Crystal & Symmetry & Functional & Result \\
\hline
Ge3AsTe4 & Imm2 & r2SCAN+rVV10 & mean Bader basin volume (Ge) 20.2 Å³; mean Bader basin volume (As) 22.8 Å³; mean Bader basin volume (Te) 31.3 Å³ \\
La2Ni4Al5 & Fmmm & DFT-r2SCAN & mean Bader basin volume (La) 21.9 Å³; mean Bader basin volume (Ni) 22.5 Å³; mean Bader basin volume (Al) 11.7 Å³ \\
NdNiGe₃ & #65 & DFT-r2SCAN & mean Bader basin volume (Nd) 19.5 Å³; mean Bader basin volume (Ni) 14.1 Å³; mean Bader basin volume (Ge) 19.9 Å³ \\
ZnCr4Se8 & F-43m & DFT-r2SCAN & mean Bader basin volume (Zn) 14.5 Å³; mean Bader basin volume (Cr) 10.5 Å³; mean Bader basin volume (Se) 27.4 Å³ \\
Ni₂MnTe₃ & #12 & DFT-r2SCAN & mean Bader basin volume (Ni) 14.1 Å³; mean Bader basin volume (Mn) 12.7 Å³; mean Bader basin volume (Te) 30.9 Å³ \\
ScCuP₂ & #129 & DFT-r2SCAN & mean Bader basin volume (Sc) 10.3 Å³; mean Bader basin volume (Cu) 11.3 Å³; mean Bader basin volume (P) 19.2 Å³ \\
Hf₂CoCuGe₂ & #156 & DFT-r2SCAN & mean Bader basin volume (Hf) 13.8 Å³; mean Bader basin volume (Co) 14.6 Å³; mean Bader basin volume (Cu) 14.3 Å³; mean Bader basin volume (Ge) 18.7 Å³ \\
ScMgZr₂C & #123 & DFT-r2SCAN & mean Bader basin volume (Sc) 13.1 Å³; mean Bader basin volume (Mg) 9.9 Å³; mean Bader basin volume (Zr) 27.8 Å³; mean Bader basin volume (C) 18.4 Å³ \\
LaY₂Rh & #63 & DFT-r2SCAN & mean Bader basin volume (La) 31.4 Å³; mean Bader basin volume (Y) 24.6 Å³; mean Bader basin volume (Rh) 35.2 Å³ \\
Sr₂LaGa₁₁O₂₀ & #8 & DFT-r2SCAN & mean Bader basin volume (Sr) 18.0 Å³; mean Bader basin volume (La) 19.5 Å³; mean Bader basin volume (Ga) 8.3 Å³; mean Bader basin volume (O) 14.2 Å³ \\
Cs₃Rb₃NiF₈ & #166 & r2SCAN+U & mean Bader basin volume (Cs) 34.1 Å³; mean Bader basin volume (Rb) 25.9 Å³; mean Bader basin volume (Ni) 9.4 Å³; mean Bader basin volume (F) 16.5 Å³ \\
Sc₄Ag₂ZnGa & #166 & DFT-r2SCAN & mean Bader basin volume (Sc) 12.2 Å³; mean Bader basin volume (Ag) 27.2 Å³; mean Bader basin volume (Zn) 24.6 Å³; mean Bader basin volume (Ga) 27.4 Å³ \\
Rb2CdBr3Cl & Immm & r2SCAN+rVV10 & mean Bader basin volume (Rb) 29.8 Å³; mean Bader basin volume (Cd) 15.9 Å³; mean Bader basin volume (Br) 41.9 Å³; mean Bader basin volume (Cl) 30.2 Å³ \\
Ba₂PdSi₃ & #69 & DFT-r2SCAN & mean Bader basin volume (Ba) 27.3 Å³; mean Bader basin volume (Pd) 26.2 Å³; mean Bader basin volume (Si) 24.5 Å³ \\
KLiFe₂Br₈ & #147 & r2SCAN+U+rVV10 & mean Bader basin volume (K) 25.0 Å³; mean Bader basin volume (Li) 3.9 Å³; mean Bader basin volume (Fe) 12.4 Å³; mean Bader basin volume (Br) 37.9 Å³ \\
TaW₂Mo & #44 & DFT-r2SCAN & mean Bader basin volume (Ta) 14.4 Å³; mean Bader basin volume (W) 17.4 Å³; mean Bader basin volume (Mo) 15.8 Å³ \\
titanium(IV) oxysulfate & #15 & DFT-r2SCAN & mean Bader basin volume (Ti) 7.0 Å³; mean Bader basin volume (S) 3.4 Å³; mean Bader basin volume (O) 14.7 Å³ \\
Ba2MgGa4Sn3 & P-4m2 & DFT-r2SCAN & mean Bader basin volume (Ba) 28.7 Å³; mean Bader basin volume (Mg) 9.7 Å³; mean Bader basin volume (Ga) 27.0 Å³; mean Bader basin volume (Sn) 30.9 Å³ \\
Cu4Zn2Ga3 & C2/m & DFT-r2SCAN & mean Bader basin volume (Cu) 13.8 Å³; mean Bader basin volume (Zn) 13.4 Å³; mean Bader basin volume (Ga) 15.5 Å³ \\
MgAg₃Ga & #14 & DFT-r2SCAN & mean Bader basin volume (Mg) 6.3 Å³; mean Bader basin volume (Ag) 20.7 Å³; mean Bader basin volume (Ga) 18.0 Å³ \\
Sr₂SnSe₃ & #71 & r2SCAN+rVV10 & mean Bader basin volume (Sr) 19.3 Å³; mean Bader basin volume (Sn) 25.0 Å³; mean Bader basin volume (Se) 37.7 Å³ \\
Pd₄Au₃Ga & #139 & DFT-r2SCAN & mean Bader basin volume (Pd) 15.4 Å³; mean Bader basin volume (Au) 17.5 Å³; mean Bader basin volume (Ga) 12.0 Å³ \\
Ti₂Pt₃Zn & #12 & DFT-r2SCAN & mean Bader basin volume (Ti) 9.4 Å³; mean Bader basin volume (Pt) 19.8 Å³; mean Bader basin volume (Zn) 11.3 Å³ \\
Y3Ni2AuIn3 & P-62m & DFT-r2SCAN & mean Bader basin volume (Y) 16.1 Å³; mean Bader basin volume (Ni) 22.2 Å³; mean Bader basin volume (Au) 25.3 Å³; mean Bader basin volume (In) 23.9 Å³ \\